DFT results

According to r²SCAN + spin-orbit coupling, tetragonal VHf4N4 (I4/m) has a magnetocrystalline anisotropy K of 0.58 MJ/m³, a magneto-crystalline anisotropy energy E_MCA of 0.40 meV per magnetic atom and a total spin magnetisation (μ₀M_spin) of 0.13 T.